Computed values

* Co₃Pd₂Ge₃ (space group #156), on the lattice of Co3Pd2Ni3: HSE03 calculated electronic band gap 0.00 eV
* AgAsO2 (space group C2): r²SCAN (remark: signs depend on the cell's orientation) Pockels coefficient r32 -0.25 pm/V, Pockels coefficient r41 0.12 pm/V
* Na₄ThSe₄ (space group #12): r²SCAN+rVV10 shifted to the HSE06 gap long-wavelength refractive index 2.12, electronic dielectric constant 4.51, n(589 nm) 2.26, zero-frequency electronic birefringence Δn(0) 0.093, birefringence at 589 nm 0.112, Abbe number 10
* Fe₂CrTi₃(PO₄)₆ (space group #1): r²SCAN+U number of electrons in occupied 3p states per P atom 1.0, centre of gravity of the occupied P 3p states with respect to the top of the valence band -7.80 eV, number of electrons in occupied 2p states per O atom 5.0, centre of gravity of the occupied O 2p states with respect to the top of the valence band -5.57 eV
* β-SrCN2 (space group R-3m), Si on N's site, in the growth that favours it most: r²SCAN with HSE06 band edges (remark: further charges may be stable) E_f(q = +2, E_F = E_VBM) 1.65 eV, E_f(q = +1, E_F = E_VBM) 2.97 eV, E_f(q = 0, E_F = E_VBM) 4.75 eV, E_f(q = -1, E_F = E_VBM) 7.30 eV
* Sr₂ZrPt₇Ge₃ (space group #119): r²SCAN ħω_p (intraband, unscreened) 2.93 eV, unscreened plasma energy (minimum over polarisation directions) 1.51 eV, ħω of the lowest plasmon 13.62 eV, solar absorptance α_s (opaque) 44 %, daylight transmittance of a 10 nm film 20 %, hyperbolic bandwidth 0.00 eV
* CsHgCoH₆ (space group #149), at 3 GPa: vdW-DF3-opt1 electron effective mass 0.98 mₑ
* Rh₂AuAl₃ (space group #123): r²SCAN L* value 75, a* (CIELAB colour) 7, b* 3, C* (CIELAB color) 7
* Mg₂SeS (space group #122): r²SCAN elastic modulus c11 68.8 GPa, elastic modulus c12 47.5 GPa, elastic modulus c13 47.5 GPa, elastic modulus c33 68.6 GPa, elastic modulus c44 29.0 GPa, elastic modulus c66 28.7 GPa
* HfZrPtS₃Se₃ (space group #8): PBE0 calculated min. direct gap 2.076 eV, 50th-percentile optical transition energy 4.771 eV
* Fe₃GaAl (space group #166): r²SCAN main component V_zz of the EFG tensor at Fe -4.32 ×10²¹ V/m², asymmetry parameter of the electric field gradient at Fe 0.32, main component V_zz of the EFG tensor at Ga -13.9 ×10²¹ V/m², asymmetry parameter of the electric field gradient at Ga 0.00, size of the Ga NMR quadrupolar coupling C_Q 57.5 MHz, position of the highest-frequency peak in the gallium NQR spectrum 28.7 MHz
* V₂MoSe₆ (space group #187), +2% uniaxial strain along [11-20]: r²SCAN+rVV10 strain averaged over the two transverse directions -0.426 %
* RbAgPbCl₆ (space group #149): r²SCAN+rVV10 valence-band separation E_v1 − E_v2 0.00 eV
* scheelite-type YAsO4 (space group I41/a): r²SCAN enthalpy of formation -2.61 eV/atom
* Gd3CoNi (space group C2/m): r²SCAN closest Co–Ni contact distance 2.51 Å, closest Gd–Co contact distance 2.80 Å, closest Gd–Ni contact distance 2.82 Å
* Mg₃HfPd₁₂ (space group #123): r²SCAN closest Mg–Pd contact distance 2.77 Å, minimum Pd–Pd interatomic distance 2.77 Å, closest Hf–Pd contact distance 2.79 Å
* Na₄Be(NH₂)₆ (space group #43): r²SCAN energy above the ground-state hull 0.0 meV per atom, cohesive energy (E_coh) 3.31 eV/atom, density 1.56 g/cm3
* K₂BaIrO₄ (space group #119), -1% biaxial strain in the (001) plane: HSE maximum local spin moment 1.731 μB, energy relative to the unstrained structure 2.371 meV per atom, mean in-plane normal stress in the tension-positive convention -1.943 GPa
* Ti₄SnSb₂ (space group #122): r²SCAN worst-axis resistivity scaling figure of merit ρ_0 × λ 47.1 ×10⁻¹⁶ Ω m²
* BaMg₂LaCo (space group #123), neutral Mg vacancy, 30-atom cell, from the pure elements: OFR2 (remark: doubtful: it includes the strain energy of another functional's geometry) ΔE_f 1.43 eV
* BaPd(SeO3)2 (space group C2/c): r²SCAN electronic dielectric constant 3.61, ε_0 − ε_∞ 4.20, refraction index 1.90, birefringence magnitude 0.350, below-bandgap Fresnel reflectance 0.096, α_e 19.2 Å³ per formula unit
* TaPt8Ga2 (space group C2/m): r²SCAN number of electrons in occupied 5d states per Ta atom 3.7, occupied Ta 5d band center relative to the Fermi level -3.66 eV, number of electrons in occupied 5d states per Pt atom 9.0, occupied Pt 5d band center relative to the Fermi level -3.44 eV, number of electrons in occupied 4s states per Ga atom 1.1, occupied Ga 4s band center relative to the Fermi level -7.62 eV
* NaIn₃P₂Te₂ (space group #115), -3% biaxial strain in the (001) plane, other dimensions held: HSE frequency of the lowest Γ-point optical mode (negative values denote imaginary frequencies) 14.49 cm⁻¹
* Pd₄Ag₄Au (space group #139): r²SCAN interband part of Im ε(ω) at a photon energy of 3 eV 9.9, interband part of Im ε(ω) at a photon energy of 5 eV 4.7